First-principles data

We ran r2SCAN on MnNiAl2 (space group P4/mmm) (wavelength: 633, thickness: 10) and found that its yellowness b* is -1, its chroma C* is 2, its share of sunlight that a flat surface absorbs is 42 %, its transmittance of daylight through a film 10 nm thick is 34 %, its width of the hyperbolic range of photon energy is 0.00 eV and its contrast of the reflectance between polarisations at 633 nm is 4 points.